Simulation summary

1. orthorhombic Ca4Pd3Ge (Pmm2, orthorhombic): r²SCAN energy above the convex hull 55 meV per atom, E_coh per atom 3.74 eV/atom, Fermi-level density of states 0.44 per eV per atom, band-structure Sommerfeld coefficient γ_band 8.24 mJ/(mol K²), mass per unit volume 4.76 g/cc